Compound  Space group  System  Functional  Calculated electronic band gap [eV]
NaScSe2  R-3m  -  LAK  1.91
(11-20)-oriented Pt2SnBi surface  P-6m2  film thickness 8.5 Å  PBEsol  0.00
Ag3Au7Sn2  P2/m  -  HSE06  0.00
NaLaHgBr6  P312  pressurized to 1 GPa  HSE06  3.18
(100)-oriented Ba2SeTe surface  Pmmn  film thickness 11.9 Å  TASK  2.77
Ni7Sn  P-6m2  using the Ni7Ge cell parameters  PBEsol+DMFT  0.00
ScNiAl2  Cmcm  uniaxially strained by +1.2% along [100]  PBEsol  0.00
Ta3NbIr2Al6  P3m1  -  PBEsol+DMFT  0.00
Na(H3PO4)(HSO4)  P21  -  HSE06  7.85
ZnC4H2O4·2H2O  P21/c  -  HSE06  4.13
CaAgAsS3  P213  -  evGW0  4.38
WIr2Ga  P4/mmm  -  LDA  0.00